Calculated properties

DFT-LDA run on monoclinic SiGe₅Sb₈ (Cc, No. 9) finished: mean atomic volume = 30 Å³ per atom
HSE06 hybrid DFT run on CrB-type NbB (Cmcm) finished: Debye temperature θ_D = 791 K [measured: Debye temperature 566 K (0 K)]
HSE06 + spin-orbit coupling run on monoclinic La₂AgP₂O (C2/m, No. 12), valence-band holes finished: S at carrier concentration 1e+18 cm⁻³ and T = 900 K = 83 uV/K, S at carrier concentration 1e+19 cm⁻³ and T = 900 K = 332 uV/K, S at carrier concentration 1e+20 cm⁻³ and T = 900 K = 209 uV/K, S at carrier concentration 1e+21 cm⁻³ and T = 900 K = 66 uV/K
r2SCAN meta-GGA run on tetragonal Ca₂NiPt₃As₄ (P4̄m2, No. 115) finished: formation energy per atom = -0.8 eV atom⁻¹